## non-crystalline SiO2–La2O3 (81.7 mol% SiO2, 18.3 mol% La2O3)
HSE06 hybrid DFT results
remark: a learned potential made the glass
theoretical gap with tail states: 5.927 eV

## LaAu3Sb2 (P-1)
r2SCAN meta-GGA results
resistivity times mean free path along worst axis: 98.8 ×10⁻¹⁶ Ω m²

## GaV3O8 (Cm)
r2SCAN+U results
volume: 11 Å³/atom

## Ca4MgAg5 (P4/mmm)
r2SCAN meta-GGA results
field gradient Vzz (Mg): 0.49 ×10²¹ V/m²
field gradient's asymmetry (Mg): 0.00
quadrupole coupling size (Mg): 2.34 MHz
highest NQR line (Mg): 0.703 MHz

## Fm-3m TiN(100) on P-6m2 WC(10-10)
r2SCAN+rVV10 results
work of separation: 2.13 J/m²
shortest distance across: 2.17 Å
contact potential: -2.64 eV

## RbK3Np2Te6 (C2/m)
r2SCAN+rVV10 results
distance to the next valence band of its spin: 0.04 eV

## Mg2Zn4S2TeSe3 (C2)
r2SCAN meta-GGA results
remark: without LO-TO splitting
top optical phonon: 340 cm-1

## Pd5AuH4 (C2/m)
r2SCAN meta-GGA results
colour CIELAB (L*): 81
colour CIELAB (a*): -1
colour CIELAB (b*): 5
colour CIELAB (C*): 5